Calculated properties

the Bethe-Salpeter equation (on r2SCAN's bands) gives ordered Mg₀.₅Zn₀.₅O (Pmc2₁) a lowest singlet exciton binding energy from the Bethe–Salpeter equation of 0.356 eV, an energy of the first bright exciton relative to the lowest singlet exciton of 0.000 meV, a splitting between the lowest singlet and the first non-dark singlet of 0.000 meV, a total oscillator strength of the lowest bright exciton of 0.63 per nm³, an oscillator strength of the first bright exciton along its strongest polarization direction of 1.9 per nm³ and an exciton singlet–triplet splitting of 35.4 meV.
the Bethe-Salpeter equation (on r2SCAN's bands) predicts that SrZn(OH)₄·H₂O (P-1) has a lowest singlet exciton binding energy from the Bethe–Salpeter equation of 0.950 eV, an exciton singlet–triplet splitting of 282.4 meV, an oscillator strength of the first bright exciton along its strongest polarization direction of 2.717 per nm³, a total oscillator strength of the lowest bright exciton of 0.91 per nm³, a splitting between the lowest singlet and the first non-dark singlet of 0.000 meV and an energy of the first bright exciton relative to the lowest singlet exciton of 0.000 meV.